DFT results

r2SCAN + SOC run on Te (space group R-3), electrons (remark: The undoped crystal's own electrons and holes change the coefficient by 10 μV/K or more up to 10¹⁸ per cm³ at 600 K and up to 10²⁰ at 900 K, and the second set's often at heavier doping and lower temperature too. Those values, of which some even have their sign reversed, hang on the gap, and on giving electrons and holes the same relaxation time. r2SCAN usually makes a gap too narrow. HSE06 gives these bands a gap of 0.77 eV) finished: Seebeck coefficient at 900 K (doping 1e+18 per cm³) = 19 μV/K, Seebeck coefficient at 900 K (doping 1e+19 per cm³) = -152 μV/K, Seebeck coefficient at 900 K (doping 1e+20 per cm³) = -323 μV/K, Seebeck coefficient at 900 K (doping 1e+21 per cm³) = -159 μV/K
r2SCAN+rVV10 and r2SCAN run on Sr₂ZnSbAs (space group Cmc2₁) (remark: signs depend on the cell's orientation) finished: piezoelectric strain coefficient (d15) = -1.0 pC/N, piezoelectric strain coefficient (d24) = -7.9 pC/N, piezoelectric strain coefficient (d31) = 2.4 pC/N, piezoelectric strain coefficient (d32) = -7.4 pC/N, piezoelectric strain coefficient (d33) = 3.9 pC/N